Task: estimate the PBE result for cubic Co₃InC (Pm3̄m, No. 221).
Answer: cell volume (5 atoms) 56.25 Å³

Q: What does r2SCAN+rVV10 give for tetragonal NbTe₄ (niobium tetratelluride) (P4/mcc, No. 124)?
A: The cell volume (10 atoms) is 294.4 Å³.

Q: What does PBE give for Bi2WO6 (Pca21)?
A: The cell volume (Z = 4) is 526.7 Å³.

Q: What does SCAN give for LaScCu2O4 (P-3m1)?
A: The cell volume is 123.6 Å³, the number of formula units Z is 1 and the volume per atom is 15.46 Å³.